Task: estimate the r2SCAN+rVV10 shifted to the HSE06 gap result for C2O2Cl2 [Pbca].
Answer: refractive index at long wavelengths 1.71, electronic permittivity 2.91, refractive index at 589 nm 1.73, birefringence at long wavelengths 0.153, birefringence at 589 nm 0.164 and Abbe number 33

Q: What does r²SCAN give for CaScO(BO3) [Pnma]?
A: The rms displacement along one axis at 298 K (Ca) is 0.078 Å, the rms displacement along one axis at 298 K (Sc) is 0.077 Å, the rms displacement along one axis at 298 K (B) is 0.076 Å and the rms displacement along one axis at 298 K (O) is 0.091 Å.